Calculated properties

Compound & Symmetry & Functional & Magnetic moment per atom [μB/atom] \\
\hline
Mn4Pd5Pt & C2/m & r2SCAN meta-GGA & 0.00 \\